r2SCAN meta-GGA gives Ta$_2$NiGe (P$\bar{1}$, No. 2) a tantalum 5d density of states at the Fermi energy per eV per tantalum atom of 0.83, a nickel 3d density of states at the Fermi energy per eV per nickel atom of 0.66, a germanium 4s density of states at the Fermi energy per eV per germanium atom of 0.026 and a germanium 4p density of states at the Fermi energy per eV per germanium atom of 0.15.

r²SCAN with HSE06 band edges predicts that Al replacing Ge (Al$_{Ge}$) in pyrochlore yttrium digermanate (Fd$\bar{3}$m, No. 227) (remark: further charges may be stable) has a zero-phonon transition energy for electron capture by the q = 0 defect of 4.21 eV, a relaxation energy E$_{rel}$ (electron capture, initial charge 0) of 1.16 eV, a mean phonon energy E$_{ph}$ for capture of an electron by the 0 charge state of 58 meV, a lower-bound Huang-Rhys factor for capture of an electron by the defect with charge 0 of 19.9, a classical CC-diagram barrier to nonradiative electron trapping by a defect of charge 0 of 2.01 eV and an emission peak energy for radiative electron capture in charge state 0 of 3.05 eV.